cubic BAs (F-43m), electrons
functional: r2SCAN with spin–orbit coupling
Seebeck coefficient at 600 K (doping 1e+18 per cm³): -607 μV/K
Seebeck coefficient at 600 K (doping 1e+19 per cm³): -409 μV/K
Seebeck coefficient at 600 K (doping 1e+20 per cm³): -219 μV/K
Seebeck coefficient at 600 K (doping 1e+21 per cm³): -77 μV/K

La7Ir2Te2 (No. 44)
functional: DFT (r2SCAN)
computed band gap with spin-orbit coupling: 0.00 eV

Ba2CuZnFe2F14 (No. 15)
functional: r2SCAN+U
elastic constant (C46): -7.3 GPa

Pd7Cd (No. 225)
functional: PET-MAD-S 1.6 (machine-learned potential)
shear modulus (Hill average): 44.27 GPa
Young's modulus (Hill average): 121.5 GPa
elastic constant C11: 191.9 GPa
elastic constant C12: 142.6 GPa
elastic constant C44: 65.47 GPa
Poisson's ratio (Hill average): 0.373

Ti8CrSb2 (Immm)
functional: DFT (r2SCAN)
magnetic moment: 0.0 μB per atom

PtTe (No. 166)
functional: DFT (r2SCAN)
formation energy: -0.3 eV per atom

Zr2CoAl8 (P4/mmm)
functional: PBEsol+DMFT
largest lasting moment of a d shell in the paramagnet: 0.072 μB
largest instantaneous moment of a d shell: 1.294 μB
mass enhancement of the quasiparticles: 1.041

Ti3Pd2AuBN2 (No. 10)
functional: DFT (r2SCAN)
computed band gap: 0.0 eV

Ca9In4N (No. 2), neutral missing In atom (v_In), simulation box of 28 atoms
functional: DFT (r2SCAN)
mean outward shift of the defect site's first shell of neighbours: 0.045 Å
largest shift of a host atom: 0.164 Å

C5H4Br2OS2 (C2/c), at 1 GPa
functional: HLE16
remark: doubtful: the result may have an error that comes from the set-up or the analysis
electron effective mass: 2.10 electron masses

rutile GeO2, O vacancy hopping, 2+ charge state
functional: DFT (r2SCAN)
remark: not checked against measurements
migration barrier (one hop, over the third shortest distance, 2.87 Å): 2.87 eV

cubic LiZnSb
functional: HSE06 with spin–orbit coupling
undoped carriers of each sign (600 K): 4.3e+14 per cm³
undoped carriers of each sign (900 K): 4.1e+16 per cm³

AlP(110) with a WSi2 overlayer
functional: r2SCAN with HSE06 band edges
remark: this method failed a lab check: a barrier's change between two contacts on one III–V crystal; this method failed a lab check: a barrier's change between two nitrides or other such compounds on Si or Ge
electron barrier: 0.744 eV
hole barrier: 1.51 eV

CaRh2Sb2 (No. 12)
functional: DFT (r2SCAN)
interband ε2 (3 eV): 10
interband ε2 (5 eV): 6.7

ZrB12 (No. 225)
functional: DFT (r2SCAN)
states at the Fermi level per eV per atom of its element (Zr 4d): 0.36
states at the Fermi level per eV per atom of its element (B 2p): 0.068

KTl2BiBr6 (No. 146)
functional: r2SCAN+rVV10
band centre from the valence band top (filled shells, Bi 6s): -9.29 eV
electrons per atom (filled shells, Bi 6p): 2.0
electrons per atom (filled shells, Br 4p): 5.4
band centre from the valence band top (filled shells, Br 4p): -1.36 eV

Ca2GaGe (No. 11)
functional: DFT (r2SCAN)
elastic constant (C46): 1.9 GPa

CrNi6Ag (P4/mmm)
functional: DFT (r2SCAN)
shear modulus: 82.6 GPa
Young's modulus: 215 GPa
Poisson ratio: 0.30
density: 9.21 g/cm³
hydrostatic bulk modulus: 183 GPa
universal anisotropy index: 0.75

HgxZn1−xTe (x = 0.5)/CdTe heterojunction grown on CdTe(001)
functional: HSE06 with spin–orbit coupling
electron barrier from the first layer into the second: 0.415 eV
hole barrier from the first layer into the second: 0.348 eV
computed first layer's gap: 0.503 eV
computed second layer's gap: 1.266 eV

Ni2AgGa2 (No. 164)
functional: PBEsol+DMFT
largest lasting moment of a d shell in the paramagnet: 0.060 μB
largest instantaneous moment of a d shell: 0.967 μB
mass enhancement of the quasiparticles: 1.229

Ti5Sn2As2 (Cmce)
functional: DFT (r2SCAN)
resistivity times mean free path along worst axis: 51.9 ×10⁻¹⁶ Ω m²

CaMnO3 (Imma)
functional: r2SCAN+U
distance to the next valence band of its spin: 0.11 eV

Cr2MoO6 (No. 60)
functional: r2SCAN+U
shear modulus: 62 GPa
Young's modulus: 168 GPa

GeTa2O6 (No. 9), Ga dopant on a Ge site (Ga_Ge)
functional: r2SCAN with HSE06 band edges
transition level above valence band (+1/0): 1.59 eV
transition level below conduction band (+1/0): 1.71 eV
transition level above valence band (0/-1): 1.73 eV
transition level below conduction band (0/-1): 1.57 eV